First-principles data

| Formula | Symmetry | Functional | Remark | Pugh ratio (K/G) | Longitudinal speed of sound [km s⁻¹] | Transverse sound velocity [km s⁻¹] | Mean acoustic wave velocity [km s⁻¹] | Debye characteristic temperature [K] | Minimum lattice thermal conductivity [W/mK] |
|---|---|---|---|---|---|---|---|---|---|
| orthorhombic ZnCa2AsP | Cmc2_1 | DFT-r2SCAN | - | 1.57 | 5.23 | 3.07 | 3.40 | 358 | 0.79 |
| orthorhombic InY4Ge3 | Pmm2 | DFT-r2SCAN | metallic, and in good metals electrons carry most of the heat | 1.50 | 5.01 | 2.97 | 3.29 | 340 | 0.73 |
| tetragonal FeCeSi | P4/nmm | DFT-r2SCAN | metallic, and in good metals electrons carry most of the heat | 1.55 | 4.04 | 2.38 | 2.64 | 295 | 0.69 |
| monoclinic K3NaSe2O8 | C2/c | DFT-r2SCAN | - | 1.63 | 4.38 | 2.55 | 2.83 | 335 | 0.84 |
| tetragonal Al4Ag3MgLa2 | P-4m2 | DFT-r2SCAN | metallic, and in good metals electrons carry most of the heat | 2.08 | 4.69 | 2.54 | 2.83 | 301 | 0.69 |
| trigonal Ca10As6O24Se | P-3 | DFT-r2SCAN | - | 2.08 | 5.98 | 3.24 | 3.61 | 446 | 1.2 |
| monoclinic Li6NaRbSi2O8 | C2/m | DFT-r2SCAN | - | 1.66 | 6.66 | 3.85 | 4.27 | 578 | 1.7 |
| CdSiSb2 | I-42d | r2SCAN+rVV10 | - | 2.07 | 4.06 | 2.20 | 2.46 | 236 | 0.49 |